{"formula": "CaPt3Al5 intermetallic", "sg": "No. 63", "xc": "r2SCAN", "ρλ along the worst axis [×10⁻¹⁶ Ω m²]": 36.8}
{"formula": "Ti3NbGa2 intermetallic", "sg": "No. 164", "xc": "r2SCAN", "ρλ along the worst axis [×10⁻¹⁶ Ω m²]": 28.8}
{"formula": "AuSn6Se3S2", "sg": "No. 12", "xc": "r²SCAN+rVV10", "ρλ along the worst axis [×10⁻¹⁶ Ω m²]": 29.8}
{"formula": "YRuIr2B (yttrium ruthenium iridium boride)", "sg": "No. 123", "xc": "r2SCAN", "ρλ along the worst axis [×10⁻¹⁶ Ω m²]": 17.4}
{"formula": "La4NiGa intermetallic", "sg": "No. 11", "xc": "r2SCAN", "ρλ along the worst axis [×10⁻¹⁶ Ω m²]": 52.8}
{"formula": "Y6AgIn3 intermetallic", "sg": "No. 11", "xc": "r2SCAN", "ρλ along the worst axis [×10⁻¹⁶ Ω m²]": 54.1, "transport spin polarization P_t [%]": -2}
{"formula": "AgAu6Zn3 intermetallic", "sg": "No. 11", "xc": "r2SCAN", "ρλ along the worst axis [×10⁻¹⁶ Ω m²]": 12.7}
{"formula": "ZrAgSi", "sg": "P-6m2", "xc": "r2SCAN", "ρλ along the worst axis [×10⁻¹⁶ Ω m²]": 33.6}
{"formula": "YSc2Al3 intermetallic", "sg": "No. 123", "xc": "r2SCAN", "ρλ along the worst axis [×10⁻¹⁶ Ω m²]": 27.6}
{"formula": "ordered MgHf0.5Zr0.5Rh2", "sg": "No. 123", "xc": "r2SCAN", "ρλ along the worst axis [×10⁻¹⁶ Ω m²]": 28.7}
{"formula": "CaBi3Se6", "sg": "P21/m", "xc": "r²SCAN+rVV10", "ρλ along the worst axis [×10⁻¹⁶ Ω m²]": 277}
{"formula": "Mg2Pt3CuSi4 (magnesium platinum copper silicide)", "sg": "No. 115", "xc": "r2SCAN", "ρλ along the worst axis [×10⁻¹⁶ Ω m²]": 13.0}
{"formula": "CoNiGa3 intermetallic", "sg": "No. 10", "xc": "r2SCAN", "ρλ along the worst axis [×10⁻¹⁶ Ω m²]": 18.7, "transport spin polarization P_t [%]": 22}
{"formula": "FeCo4Ge (iron cobalt germanide)", "sg": "No. 12", "xc": "r2SCAN", "ρλ along the worst axis [×10⁻¹⁶ Ω m²]": 16.0, "transport spin polarization P_t [%]": 66}
{"formula": "NiRh2Ir3 intermetallic", "sg": "No. 15", "xc": "r2SCAN", "ρλ along the worst axis [×10⁻¹⁶ Ω m²]": 8.45, "transport spin polarization P_t [%]": -40}
{"formula": "Ca5Ag2Au2 intermetallic", "sg": "No. 64", "xc": "r2SCAN", "ρλ along the worst axis [×10⁻¹⁶ Ω m²]": 27.5}